Calculated properties

[HSE06 hybrid DFT] Ag2SrSe2 in P-3m1: E_f = -1.0 eV/atom
[GAM] Pd5Ru in Cmmm: E_f = 0.1 eV/atom
[optB88-vdW] RhSc6P2 in P-62m: E_f = -1.0 eV/atom
[SevenNet-0 (machine-learned potential)] MoTiNb2 in Fm-3m: E_f = -0.1 eV/atom
[SOGGA11] ZnAuPd in I4mm: E_f = -0.3 eV/atom
[OFR2] Rh7Nb in Fm-3m: E_f = -0.2 eV/atom
[r²SCAN+U] AgNiF3 in R-3: E_f = -1.8 eV/atom
[r²SCAN+rVV10] Cs2Cu3Au3S4 in P-3m1: E_f = -0.5 eV/atom